| Formula | Symmetry | Method | Remark | Result |
|---|---|---|---|---|
| Be3SiPS2Cl3 | I212121 | r2SCAN+rVV10 | - | net magnetic moment 0.00 μB/formula unit |
| rhombohedral Mn2Ir2Al | R-3m, No. 166 | r2SCAN | - | magnetic moment 0.1 μB per formula unit |
| Li12Hg5CdSi6O24 | Pm | r2SCAN | - | net magnetic moment 0.00 μB/formula unit |
| tetragonal YBiO4 | P4/nbm, No. 125 | r2SCAN+rVV10 | - | magnetic moment 0.00 μB/formula unit |
| trigonal LiSc4Si3 | P-31m, No. 162 | PBE | - | total spin moment 0.00 μB/formula unit |
| monoclinic Na17CaMg18RhBi17 | Cm, No. 8 | r2SCAN+rVV10 | the magnetic order is undecided | net moment 0.99 μB/formula unit |
| tetragonal Mn2Pd9Sn | P4/mmm, No. 123 | r2SCAN | - | magnetic moment 9.60 μB per formula unit |
| tetragonal TiVF6 | I4/mmm, No. 139 | r2SCAN | - | total magnetic moment 0.00 μB/formula unit |
| orthorhombic Nd2Pt8Si | Amm2, No. 38 | r2SCAN | 4f moments left out | magnetic moment 0.00 μB/formula unit |
| tetragonal lithium aluminum telluride (LiAlTe2) | I-42d, No. 122 | HSE06+D3 | - | total magnetic moment per formula unit 0.00 μB |
| tetragonal Fe7Pd | I4/mmm, No. 139 | WC | another spin order may be lower | net moment 19.04 μB per formula unit |
| filled skutterudite BaIr4As12 | - | r2SCAN | - | magnetic moment per formula unit 0.00 μB |
| monoclinic Cu16Fe8Si7AsSe32 | C2, No. 5 | r2SCAN | - | net moment per formula unit 0.00 μB |
| orthorhombic Hf2ZrSnN | Cmcm, No. 63 | r2SCAN | - | magnetic moment per formula unit 0.00 μB |
| orthorhombic vanadium(III) oxyfluoride (VOF) | Fddd, No. 70 | PBE | - | net moment per formula unit 2.00 μB |
| KAgPO4 | C2/c | r2SCAN | - | net magnetic moment 0.00 μB per formula unit |
| tetragonal Cu8Be15Ga8BTe32 | P-4, No. 81 | HSEsol | - | total spin moment 0.00 μB/formula unit |
| monoclinic RbLiTeO4 | P2_1/m, No. 11 | r2SCAN+rVV10 | - | magnetic moment 0.00 μB per formula unit |
| tetragonal Bi2RuFeO6 | P4/mmm, No. 123 | r2SCAN+rVV10 | another spin order may be lower | total magnetic moment per formula unit 6.22 μB |
| hexagonal CuTaW3S8 | P6_3/mmc, No. 194 | r2SCAN | - | magnetic moment per formula unit 0.00 μB |
| trigonal Cu4Mg5S7 | P-3m1, No. 164 | r2SCAN | - | total spin moment 0.00 μB/formula unit |
| triclinic CuUF6 | P-1, No. 2 | r2SCAN+U | - | total spin moment per formula unit 1.00 μB |
| monoclinic In5P3Te3 | Cm, No. 8 | HSE06 | - | total spin moment 0.00 μB/formula unit |
| D019 TiCo3 | - | r2SCAN | - | total spin moment 3.19 μB per formula unit |
| tetragonal Be2GeO4 | I-42d, No. 122 | HSE06 | - | net magnetic moment 0.00 μB per formula unit |
| trigonal HgCrMoF6 | P-31c, No. 163 | r2SCAN+U | - | magnetic moment 6.00 μB/formula unit |
| rhombohedral Ca4Ga2As2S3 | R-3m, No. 166 | r2SCAN | - | total magnetic moment per formula unit 0.00 μB |
| tetragonal V2Co2Ir | P4/mbm, No. 127 | r2SCAN | - | total magnetic moment per formula unit 0.00 μB |
| ScAg5 | P-62m | r2SCAN | - | magnetic moment per formula unit 0.00 μB |
| monoclinic Cr3Nb5Se20 | Pm, No. 6 | r2SCAN+rVV10 | - | total magnetic moment 8.87 μB/formula unit |
| tetragonal Sc3Pt4Zn | P4/mmm, No. 123 | r2SCAN | - | magnetic moment per formula unit 0.00 μB |
| cubic CaCo3Pt4O12 | Im-3, No. 204 | PBE+U | another spin order may be lower | magnetic moment 9.0 μB/formula unit |